Calculated properties

Task: estimate the r²SCAN result for Na2Ag3O4 (C2/m).
Answer: atomic volume 14.9 Å3/atom

Task: estimate the r2SCAN+rVV10 result for BrCl (P1, triclinic).
Answer: ρ 3.14 g/cm^3, formation energy with respect to competing phases 77 meV atom⁻¹ and cohesion energy 1.45 eV per atom

Task: estimate the GGA-PBEsol result for BeZnS2 (P-4m2, tetragonal).
Answer: effective mass of electrons 0.40 mₑ

Task: estimate the r2SCAN+rVV10 result for Ti2CCl2 (P-3m1).
Answer: width of the photon-energy interval showing hyperbolic behaviour 0.98 eV, chroma C* 14, L* value 57, a* (+ red, − green) 12, colour coordinate b* 7 and minimum principal-axis plasma energy ħω_p,min 0.24 eV